Calculated properties

| formula | space group | functional | remark | result | observed |
|---|---|---|---|---|---|
| CoCu3 | I4/mmm | PBEsol+DMFT | - | Sommerfeld constant 87.20 mJ/(mol K²) | - |
| FePd4ZnGa2 | P4/mmm | DFT (r2SCAN) | - | distance to the convex hull 71 meV per atom; cohesive energy per atom 4.01 eV atom⁻¹; density of states at the Fermi level 0.41 per eV per atom; unenhanced Sommerfeld coefficient γ 7.76 mJ/(mol K²); density ρ 10.06 g/cm³ | - |
| Sc2SnC | P63/mmc | DFT (r2SCAN) | - | distance to the convex hull 0.0 meV per atom; cohesive energy per atom 5.52 eV atom⁻¹; density of states at the Fermi level 0.41 per eV per atom; unenhanced Sommerfeld coefficient γ 3.88 mJ/(mol K²); density ρ 5.02 g/cm³; spin-orbit-corrected formation energy per atom -0.787 eV atom⁻¹ | - |
| HfZrAl | P63/mmc | DFT (r2SCAN) | - | distance to the convex hull 46 meV per atom; cohesive energy per atom 5.56 eV atom⁻¹; density of states at the Fermi level 0.86 per eV per atom; unenhanced Sommerfeld coefficient γ 6.06 mJ/(mol K²); density ρ 8.15 g/cm³; spin-orbit-corrected formation energy per atom -0.344 eV atom⁻¹ | - |
| SrMgSn | Pnma | PET-OMAD-S (machine-learned potential) | - | lowest ω_opt(Γ) (< 0 if imaginary) 59.46 cm^-1; mean coefficient of linear thermal expansion at room temperature 18.70 10⁻⁶/K; mean Gruneisen parameter ⟨γ⟩ (300 K) 1.443; CP(T = 300 K) 73.83 J/(mol K); 298.15 K entropy 119.43 J/(mol K) | - |
| YZr2Cu4Si4 | Immm | DFT (r2SCAN) | - | distance to the convex hull 42 meV per atom; cohesive energy per atom 5.16 eV atom⁻¹; density of states at the Fermi level 0.41 per eV per atom; unenhanced Sommerfeld coefficient γ 10.7 mJ/(mol K²); density ρ 6.23 g/cm³ | - |
| YIr2Sn2 | P4/nmm | DFT (r2SCAN) | - | distance to the convex hull 84 meV per atom; cohesive energy per atom 5.56 eV atom⁻¹; density of states at the Fermi level 0.51 per eV per atom; unenhanced Sommerfeld coefficient γ 5.95 mJ/(mol K²); density ρ 11.26 g/cm³; spin-orbit-corrected formation energy per atom -0.564 eV atom⁻¹ | - |
| amorphous Zr54Ni46 | - | DFT (r2SCAN) | a learned potential made the glass | phonon contribution to the entropy at room temperature 4.37 k_B per atom; zero point energy EZP 27.7 meV per atom | - |
| SrMnZnP | P4/nmm | r2SCAN+rVV10 | - | distance to the convex hull 141 meV per atom; cohesive energy per atom 3.30 eV atom⁻¹; density of states at the Fermi level 0.44 per eV per atom; unenhanced Sommerfeld coefficient γ 4.16 mJ/(mol K²); density ρ 4.55 g/cm³ | - |
| YNiPd2Ga4 | R-3m | DFT (r2SCAN) | - | distance to the convex hull 90 meV per atom; cohesive energy per atom 4.15 eV atom⁻¹; density of states at the Fermi level 0.39 per eV per atom; unenhanced Sommerfeld coefficient γ 7.44 mJ/(mol K²); density ρ 8.12 g/cm³ | - |
| LaPt3Ga4 | P4/mmm | DFT (r2SCAN) | - | distance to the convex hull 31 meV per atom; cohesive energy per atom 4.93 eV atom⁻¹; density of states at the Fermi level 0.48 per eV per atom; unenhanced Sommerfeld coefficient γ 9.04 mJ/(mol K²); density ρ 11 g/cm³; spin-orbit-corrected formation energy per atom -0.869 eV atom⁻¹ | - |
| RhPd14Sn | Amm2 | DFT (r2SCAN) | - | distance to the convex hull 43 meV per atom; cohesive energy per atom 4.23 eV atom⁻¹; density of states at the Fermi level 1.19 per eV per atom; unenhanced Sommerfeld coefficient γ 44.8 mJ/(mol K²); density ρ 11.71 g/cm³; spin-orbit-corrected formation energy per atom -0.093 eV atom⁻¹ | - |
| BaZn2(AsO4)2 | R-3 | r2SCAN, harmonic | - | upper edge divided by lower edge of the lowest-frequency gap in the r2SCAN phonon spectrum (set to 1 without a gap) 1.09; vibrational zero-point energy at the r²SCAN level 66.8 meV per atom; entropy of lattice vibrations at 298 K at the r2SCAN level 285 J/(mol K) | - |
| RhCo3Pt2 | P-3m1 | PBEsol+DMFT | - | Sommerfeld constant 110.28 mJ/(mol K²) | - |
| V2CrIr2CuAl2 | P-4m2 | DFT (r2SCAN) | - | distance to the convex hull 62 meV per atom; cohesive energy per atom 5.31 eV atom⁻¹; density of states at the Fermi level 0.39 per eV per atom; unenhanced Sommerfeld coefficient γ 7.36 mJ/(mol K²); density ρ 10.26 g/cm³; spin-orbit-corrected formation energy per atom -0.536 eV atom⁻¹ | - |
| Al2Te2S | Cc | PET-MAD, harmonic, on a structure that the potential relaxed and DFT didn't | - | ω_upper/ω_lower of the lowest phonon gap (MLIP, 1 if none) 1.16; MLIP zero-point energy E_ZPE 38.6 meV per atom; vibrational entropy at 298 K from a machine-learning potential 166.0 J/(mol K) | - |
| BaCu3Si2 | C2/m | DFT (r2SCAN) | - | distance to the convex hull 66 meV per atom; cohesive energy per atom 4.08 eV atom⁻¹; density of states at the Fermi level 0.33 per eV per atom; unenhanced Sommerfeld coefficient γ 4.74 mJ/(mol K²); density ρ 5.62 g/cm³ | - |
| titanium(II) oxide (TiO) | Cm | r2SCAN+U | - | distance to the convex hull 68 meV per atom; density of states at the Fermi level 0.11 per eV per atom; unenhanced Sommerfeld coefficient γ 0.50 mJ/(mol K²); density ρ 4.84 g/cm³ | TiO (cubic, Fm-3m): density = 4.95 g/cm³ (298 K) |
| PdNi5 | P-6m2 | PBEsol+DMFT | - | Sommerfeld constant 171.00 mJ/(mol K²) | - |
| Ni3Ga7 | Im-3m | DFT (r2SCAN) | - | distance to the convex hull 30 meV per atom; cohesive energy per atom 3.69 eV atom⁻¹; density of states at the Fermi level 0.21 per eV per atom; unenhanced Sommerfeld coefficient γ 4.9 mJ/(mol K²); density ρ 7.54 g/cm³ | - |
| ZrNb5C6 | C2/m | r2SCAN, harmonic | - | upper edge divided by lower edge of the lowest-frequency gap in the r2SCAN phonon spectrum (set to 1 without a gap) 1.9; vibrational zero-point energy at the r²SCAN level 69.7 meV per atom; entropy of lattice vibrations at 298 K at the r2SCAN level 217 J/(mol K) | - |
| BaY2PdO5 | P4/mbm | DFT (r2SCAN) | - | heat capacity at 50 K and constant volume 37.8 J/(mol K); heat capacity at 100 K and constant volume 95.4 J/(mol K); heat capacity at 200 K and constant volume 158.4 J/(mol K); heat capacity at 298 K and constant volume 186.3 J/(mol K); heat capacity at 600 K and constant volume 213.3 J/(mol K); heat capacity at 1000 K and constant volume 220.5 J/(mol K) | - |
| Cu3Rh3Se8 | R-3m | DFT (r2SCAN) | - | distance to the convex hull 29 meV per atom; cohesive energy per atom 3.83 eV atom⁻¹; density of states at the Fermi level 0.80 per eV per atom; unenhanced Sommerfeld coefficient γ 26.3 mJ/(mol K²); density ρ 6.88 g/cm³ | - |
| manganese(II) selenate (MnSeO4) | Pnma | r2SCAN+U | - | heat capacity at 50 K and constant volume 23.4 J/(mol K); heat capacity at 100 K and constant volume 54.0 J/(mol K); heat capacity at 200 K and constant volume 91.2 J/(mol K); heat capacity at 298 K and constant volume 111.0 J/(mol K); heat capacity at 600 K and constant volume 136.2 J/(mol K); heat capacity at 1000 K and constant volume 144.0 J/(mol K) | - |